DFT results

r²SCAN with HSE06 band edges predicts that the N_{O} defect in monoclinic lanthanum monosilicate (#15) (site 8f at 0.12 0.22 0.31, in the growth that favours it most) has a defect formation energy at the valence band maximum (q = 0) of 2.20 eV and a defect formation energy at the valence band maximum (q = -1) of 4.42 eV.
hybrid DFT (HSE06) predicts that orthorhombic Ca7LiGe3H3 (#62) has a computed electronic band gap of 1.24 eV.
r²SCAN+U gives rhombohedral VIn3O6 (#148) a wavenumber shift per unit pressure of the highest-lying mode of 5.2 cm-1/GPa, a −d ln ω_max/d ln V of 1.38, a minimum phonon Gruneisen parameter with a low-frequency cutoff of 50 cm-1 of -0.1 and a K of 176 GPa.
PBEsol+DMFT at 600 K with a fixed double counting gives orthorhombic Pd3CoCa5LiN2 (#25) (double counting: fixed, bands: pbesol, kelvin: 600) a magnetic-ion contribution to the states at the poorer edge of the DMFT gap (0 if there is no gap or a wide band sets it) of 0.00 %.
DFT (r2SCAN) predicts that a (111)-oriented tetragonal AuBiOTe surface (#129) (half a plane of Au termination above Bi) has a displacement of surface gold atoms away from the middle of the slab of -0.74 Å.
DFT (r2SCAN) gives monoclinic YAsP4 (#11) an αe of 0.185, a polaron binding energy for electrons of 4.8 meV, an electron polaron mass of 0.48 mₑ, a Frohlich coupling strength for holes of 0.241, a binding energy of the hole polaron of 6.2 meV and a polaron-renormalized hole effective mass of 0.84 mₑ.
hybrid DFT (HSE06) predicts that Ti on Ge's site in alpha-quartz GeO2 (P3121) has a trap level Et − Ev (+/0) of 0.24 eV and a trap depth Ec − Et (+/0) of 5.22 eV.
DFT (r2SCAN) predicts that tetragonal chromium(III) nitride (#109) has a net spin moment of 0.00 μB per atom.
M05 predicts that monoclinic Mg6Te5Se (#12) (+2.4% shear strain between [001] and [010]) has a computed electronic band gap of 1.93 eV.
DFT (r2SCAN) gives tetragonal Ru2SrB2 (#139) a mean atomic volume of 16.8 Å³ per atom.
PBEsol with spin–orbit coupling predicts that tetragonal AuNiHf (#107) has an unscreened plasma frequency of 4.3 eV, an rms Fermi velocity √⟨v_F²⟩ of 0.54 ×10⁶ m/s, an Allen–Dynes logarithmically averaged phonon energy of 13 meV, an Allen–Dynes root-mean-square phonon frequency ω2 of 15 meV, a product λ⟨ω²⟩ of electron-phonon coupling strength and mean-square phonon energy of 52 meV² and a λ-weighted median phonon energy of 15 meV.
DFT (r2SCAN) gives tetragonal Ru5TaY2Si2 (#127) a principal EFG component Vzz at the Si site of 0.36 ×10²¹ V/m² and an asymmetry parameter of the electric field gradient at Si of 0.52.